First-principles data

Ta<sub>2</sub>Co<sub>2</sub>AlSb (I-42d)
functional: r2SCAN
energy above the convex hull: 51 meV per atom
crystal binding energy relative to isolated atoms: 5.60 eV/atom
ρ<sub>calc</sub>: 10.61 g/cm^3
formation energy with SOC: -0.346 eV/atom

KPb<sub>2</sub>LaBr<sub>8</sub> (P2/m)
functional: r2SCAN+rVV10
main component V<sub>zz</sub> of the EFG tensor at K: 0.45 ×10²¹ V/m²
(V<sub>xx</sub> − V<sub>yy</sub>)/V<sub>zz</sub> at the K site: 0.50
modulus of the potassium nuclear quadrupole coupling e²Qq/h: 0.662 MHz
maximum potassium nuclear quadrupole resonance (NQR) frequency: 0.344 MHz
main component V<sub>zz</sub> of the EFG tensor at Pb: -7.39 ×10²¹ V/m²
(V<sub>xx</sub> − V<sub>yy</sub>)/V<sub>zz</sub> at the Pb site: 0.48

Ir(001) on CaZrO3(001) (orthorhombic perovskite structure)
functional: r2SCAN+rVV10 with HSE06 band edges
electron barrier height: 2.51 eV

FeSbTe (P21/c)
functional: r2SCAN
DOS at E<sub>F</sub> with SOC: 0.14 per eV per atom

BaIrRhP<sub>2</sub> (I-4m2)
functional: HSE06
bulk modulus B<sub>0</sub>: 107 GPa

La3AgSnS7 (P63), (11-20) surface, ending in half a plane of Ag2Sn2S2 over 2 S
functional: r2SCAN
occupied surface-state level above the bulk VBM: 0.43 eV
scalar surface stress ½ Tr f (positive if tensile): 1.2 N/m

C8H16Ba2O14 (P-1)
functional: HSE06
calculated minimum direct band gap: 6.33 eV
calculated E<sub>g</sub> (with SOC): 6.33 eV

HfIr<sub>4</sub>Al<sub>3</sub> (P4/mmm)
functional: r2SCAN
remark: metallic, and in good metals electrons carry most of the heat
electronic thermal conductivity at 300 K from the Wiedemann–Franz law (PBEsol): 83 W/mK
K/μ: 2.10
longitudinal sound velocity v<sub>L</sub>: 5.18 km/s
v<sub>t</sub>: 2.80 km/s
Debye velocity: 3.12 km/s
Debye temperature: 381 K
lower limit of lattice thermal conductivity: 1.0 W/mK

half-Heusler VCoGe
functional: r2SCAN
conduction-band Fröhlich electron–phonon coupling constant: 0.184
binding energy of the electron polaron: 8.6 meV
m*<sub>pol</sub> (electron): 0.47 m0
hole Fröhlich coupling constant: 0.315
hole polaron binding energy: 15 meV
polaronic hole mass: 1.6 m0

amorphous TaN<sub>0.24</sub>O<sub>2.14</sub> on a GaN substrate
functional: r2SCAN with hybrid band edges
remark: a learned potential made the glass; this method failed a lab check: barrier for electrons
conduction band offset of the insulator with respect to the semiconductor: 1.09 eV

TiCoNi<sub>2</sub> (P4/mmm), iridium on the cobalt site (Ir<sub>Co</sub>), substituted fraction x = 1/8
functional: PBEsol
electronic DOS in a window of about ±0.4 eV centered on the Fermi energy: 0.812 states/eV per atom
spin polarization P close to the Fermi level: -32.20 %
net spin magnetisation per cell: 5.365 μ_B
largest local spin magnetic moment μ<sub>spin</sub>: 0.543 μ_B

B1 ScS, for T = 300 K
functional: r2SCAN
remark: metallic, and in good metals electrons carry most of the heat; the lattice part leaves out scattering by electrons, so may be too high
electronic part of the thermal conductivity at 300 K derived from the electrical resistivity via the W–F law: 22 W/mK
lattice thermal conductivity: 48 W/mK
k<sub>L</sub> (no isotope scattering): 48 W/mK
phonon thermal conductivity κ<sub>ph</sub> in grains of size 100 nm: 15 W/mK
phononic thermal diffusivity: 23 mm²/s
constant-volume heat capacity: 2.11 MJ/(m³ K)
heat-capacity-weighted anharmonic linewidth (% of frequency): 1.6

2H-AgNiO<sub>2</sub> (P6<sub>3</sub>/mmc)
functional: r2SCAN+U
main component V<sub>zz</sub> of the EFG tensor at O: 1.82 ×10²¹ V/m²
(V<sub>xx</sub> − V<sub>yy</sub>)/V<sub>zz</sub> at the O site: 0.00
modulus of the oxygen nuclear quadrupole coupling e²Qq/h: 1.13 MHz
maximum oxygen nuclear quadrupole resonance (NQR) frequency: 0.339 MHz

Cd<sub>4</sub>ZnSSe<sub>4</sub> (R3m)
functional: SCAN+rVV10
calculated electronic band gap: 0.95 eV

Cs3RbCo2Cl8 (P-3m1)
functional: r2SCAN+U+rVV10
electron effective mass: 39.00 m0

KYMg<sub>4</sub>S<sub>6</sub> (R-3m), temperature: 300
functional: Boltzmann equation in r2SCAN
κ<sub>l</sub>,avg (300 K, phonon BTE, r2SCAN): 9.12 W/mK
lattice thermal conductivity along the least conductive direction at 300 K (r2SCAN): 3.25 W/mK
lattice thermal conductivity anisotropy κ<sub>max</sub>/κ<sub>min</sub> at 300 K (r2SCAN): 3.7
mean relative phonon linewidth at 300 K (r2SCAN): 1.0 %
fractional contribution of intermode tunnelling to κ<sub>ph</sub> at T = 300 K from the phonon Boltzmann equation in r2SCAN: 1.78 %

NaP (P2<sub>1</sub>2<sub>1</sub>2<sub>1</sub>), silicon on the phosphorus site (Si<sub>P</sub>), 4a site at x = 0.15, y = 0.18, z = 0.12, growth conditions giving the lowest defect formation energy
functional: r2SCAN with HSE06 band edges
formation energy E<sub>f</sub> of the defect with charge +1 for a Fermi level at the top of the valence band: 1.41 eV
formation energy E<sub>f</sub> of the defect with charge 0 for a Fermi level at the top of the valence band: 1.57 eV
formation energy E<sub>f</sub> of the defect with charge -1 for a Fermi level at the top of the valence band: 2.24 eV

Rb2TeS2 (Cmc21)
functional: HSE06
lowest optical phonon frequency at Γ (imaginary shown as negative): 40.04 1/cm

WPt<sub>8</sub> (I4/mmm)
functional: r2SCAN
CIELAB lightness L*: 87
CIE 1976 a* coordinate: 0.00
CIELAB b*: -1
chroma (C*<sub>ab</sub>): 1

HfSiO4 (I41/amd), Ti on Hf's site next to a vacancy of O
functional: r2SCAN
remark: some electrons of Ti_Hf–v_O(-3) may be the host's own
ε(−2/−3) − E<sub>v</sub>: 5.93 eV

Ge/Si<sub>0.5</sub>Ge<sub>0.46875</sub>Sn<sub>0.03125</sub> heterostructure, (110) orientation, at the in-plane lattice constant of Ge
functional: HSE06 + SOC
conduction band offset of the second layer with respect to the first layer: -0.118 eV
valence band offset of the first layer with respect to the second layer: 0.295 eV
calculated band gap E<sub>g</sub> of the first layer: 0.716 eV
calculated band gap E<sub>g</sub> of the second layer: 0.894 eV

NpSe<sub>3</sub> (P2<sub>1</sub>/m)
functional: r2SCAN+rVV10
second-order elastic constant C<sub>44</sub>: 15.4 GPa
second-order elastic constant C<sub>55</sub>: 7.7 GPa
second-order elastic constant C<sub>66</sub>: 19.1 GPa
second-order elastic constant C<sub>15</sub>: 0.0 GPa
second-order elastic constant C<sub>25</sub>: 0.7 GPa
second-order elastic constant C<sub>35</sub>: 1.5 GPa

(103) NiRhAl<sub>2</sub> surface (P4/mmm), spin-restricted
functional: r2SCAN
workfunction: 4.54 eV

Li<sub>2</sub>CaGeO<sub>4</sub> (I-42m), calcium on the lithium site (Ca<sub>Li</sub>), in the growth regime where the defect forms most readily
functional: r2SCAN with HSE06 band edges
formation energy E<sub>f</sub> of the defect with charge +1 for a Fermi level at the top of the valence band: -1.91 eV
formation energy E<sub>f</sub> of the defect with charge -1 for a Fermi level at the top of the valence band: 8.41 eV